[hybrid DFT (HSE06)] Cs2PbPdF6 (Fm-3m, cubic): calculated least direct gap = 3.27 eV
[hybrid DFT (HSE06)] AcP5 (P21/m, monoclinic): calculated least direct gap = 1.19 eV, calculated band gap with spin-orbit coupling = 0.47 eV, calculated least direct gap with spin-orbit coupling = 1.17 eV
[hybrid DFT (HSE06)] CuHPO4 (copper hydrogen phosphate) (R-3, rhombohedral): calculated least direct gap = 4.22 eV
[DFT (r2SCAN)] Cu2CdGeSe2S2 (C2, monoclinic): calculated least direct gap = 0.44 eV
[HSE06+D3] ZrSnO3 (R-3): calculated least direct gap = 3.70 eV, calculated band gap with spin-orbit coupling = 2.80 eV, density = 5.16 g/cm³, energy above competing phases = 187 meV/atom
[hybrid DFT (HSE06)] BaFe3(PO4)3 (Imma): calculated least direct gap = 2.58 eV
[hybrid DFT (HSE06)] NaAg2InF8 (I422, tetragonal): calculated least direct gap = 3.15 eV
[hybrid DFT (HSE06)] Ta2Ni2InGa (P-4m2): calculated least direct gap = 0.28 eV